## In2PbC (P63/mmc)
r²SCAN results
cell volume V: 167.7 Å³
number of formula units Z: 2

## Ni-Zn-Sn compound NiZnSn₂ (P3̄m1)
GGA-PBEsol results
unit cell volume: 74.75 Å³
number of atoms in the cell: 4

## Pd-Cu-Ag compound Pd₇Cu₄Ag (C2/m)
r²SCAN results
volume of the unit cell: 337.7 Å³
number of atoms in the cell: 24

## As₂O₃ (arsenious oxide) (P2₁/m)
PET-MAD-S 1.6+D3(BJ) (machine-learned potential) results
unit cell volume: 320.9 Å³
number of atoms in the cell: 20

## scandium hafnium titanium nitride (ScHf₂Ti₆N₁₁) (Cm)
r²SCAN results
volume of the conventional unit cell: 442.8 Å³
number of formula units Z: 2

## Y-Cu-Sn compound YCu₂Sn₂ (P4/nmm)
r²SCAN results
cell volume V: 202.4 Å³
number of formula units Z: 2

## vanadium manganese cobalt silicide (V₂Mn₃CoSi₂) (R3m)
MACE-MPA-0 (machine-learned potential) results
volume of the unit cell (hexagonal axes, Z = 3): 270.4 Å³

## Hg₂SnGeP₄ (I4̄)
r2SCAN+D3(BJ)-ATM results
unit cell volume: 377.8 Å³
number of formula units Z: 2

## potassium sodium cobalt fluoride (K₃Na₃CoF₈) (R3̄m)
r2SCAN+U results
unit cell volume (hexagonal axes, 45 atoms): 701.5 Å³
volume per atom: 15.59 Å³

## titanium gallium carbide (Ti₃GaC₄) (Pm3̄m)
r²SCAN results
volume of the unit cell (8 atoms): 82.08 Å³
volume per atom: 10.26 Å³

## Al3N2As (I-4m2)
DFT-LDA results
unit cell volume (12 atoms): 161.3 Å³

## tungsten rhenium sulfide (WReS₄) (P6̄m2)
DFT-LDA results
volume of the conventional unit cell: 99.42 Å³
number of formula units Z: 1

## potassium beryllium arsenide (KBeAs) (Pnma)
r²SCAN results
unit cell volume (Z = 4): 293.0 Å³

## VSe (vanadium(II) selenide) (Fm3̄m)
DFT-LDA results
remark: not the ground state
cell volume: 135.9 Å³
number of formula units Z: 4
volume per atom: 16.99 Å³

## barium yttrium titanium oxide (Ba₂YTi₃O₈) (P4/mmm)
GGA-PBE results
unit-cell volume (Z = 1): 183.5 Å³

## ordered Sn₀.₂₅Si₀.₂₅Ge₀.₅ (Pm)
PET-OMAD-S (machine-learned potential) results
cell volume V (8 atoms): 198.5 Å³